{"formula": "MnRh4In3", "sg": "P4/mmm", "xc": "r2SCAN + spin-orbit coupling", "magnetic anisotropy constant [MJ/m³]": -0.21, "magnetic anisotropy energy [meV per magnetic atom]": -0.17, "spin magnetisation [T]": 0.43}